First-principles data

Ga3Mg2Y in P-3m1 / r2SCAN meta-GGA / ΔE_hull: 121 meV atom⁻¹ / cohesive energy: 3.02 eV atom⁻¹ / density of states at the Fermi energy: 0.43 per eV per atom / γ_band: 6.06 mJ/(mol K²) / density: 4.79 g/cm^3